crystal	space group	case	method	remark	result	observed
MgVSi	P4/nmm	at 4 GPa	DFT-PBEsol	-	lowest Γ-point phonon frequency excluding acoustic modes (imaginary reported as negative) 182.0 cm-1	-
Ta$_4$BC$_2$	Cmcm, no. 63	-	DFT-r2SCAN	-	partial DOS of Ta 5d states at E$_F$ per eV and Ta atom 0.48; partial DOS of B 2p states at E$_F$ per eV and B atom 0.094; partial DOS of C 2p states at E$_F$ per eV and C atom 0.093	-
isoferroplatinum (FePt$_3$)	-	(001) plane strained biaxially by +1.6%, remaining dimensions unchanged	SCAN+rVV10	not the ground state	net spin moment 1.2 Bohr magnetons per atom	unstrained FePt3 (disordered fcc, Fm-3m): saturation moment per atom 1 μB (disordered by cold working, low temperature)
ThNp$_2$F$_{11}$	Ibam, no. 72	-	r2SCAN+U	-	average QTAIM charge of Th 3.09 e; average QTAIM charge of Np 2.68 e; average QTAIM charge of F -0.77 e	-
Ti$_2$FePtSb$_2$	I$\bar{4}$2d, no. 122	point defect v$_{Ti}$, in the growth regime where the defect forms most readily	r2SCAN with HSE06 band edges	-	formation energy at the VBM for charge state 0 1.80 eV; formation energy at the VBM for charge state -2 2.67 eV; formation energy at the VBM for charge state -3 3.64 eV; formation energy at the VBM for charge state -4 4.66 eV	-
K$_2$CdSiTe$_4$	I$\bar{4}$2m, no. 121	+2.4% [110]/[001] shear strain	WC	-	total energy per atom referenced to zero strain 0.460 meV/atom; shear stress τ 0.195 GPa	-
Ba$_2$MnTeSe$_2$	Pnma, no. 62	-	r2SCAN+rVV10	-	distance to the convex hull 0.0 meV/atom; energy of cohesion 4.48 eV atom⁻¹; theoretical density 5.32 g cm⁻³; ΔE$_f$ with SOC -1.837 eV atom⁻¹	-
Hf$_2$VSnSe$_8$	P2/m, no. 10	freestanding sheet, 2-layer	rVV10	not the ground state	work function Φ 5.8 eV	-
ordered Ta$_{0.5}$Nb$_{2.5}$Sn	P$\bar{4}$m2, no. 115	-	DFT-r2SCAN	-	elastic constant C$_{11}$ 274 GPa; elastic constant C$_{12}$ 139 GPa; elastic constant C$_{13}$ 117 GPa; elastic constant C$_{33}$ 284 GPa; elastic constant C$_{44}$ 32.8 GPa; elastic constant C$_{66}$ 25.2 GPa	-
Ba2Cu2CrF12	P-1	-	r2SCAN+U	-	V$_{zz}$(Ba) -2.94 ×10²¹ V/m²; EFG asymmetry parameter η at the Ba site 0.80; Ba quadrupolar coupling constant C$_Q$ (absolute value) 16.8 MHz; highest NQR transition frequency for Ba 9.24 MHz; V$_{zz}$(Cu) -19.3 ×10²¹ V/m²; EFG asymmetry parameter η at the Cu site 0.75	-
UIrGe	Pnma, no. 62	-	DFT-r2SCAN	-	formation enthalpy -0.8 eV atom⁻¹	-
Al$_2$CS	I$\bar{4}$2d, no. 122	point defect N$_{C}$	DFT-HSE06	-	(0/+) defect level above the top of the valence band 2.48 eV; (0/+) defect level below the bottom of the conduction band 0.05 eV	-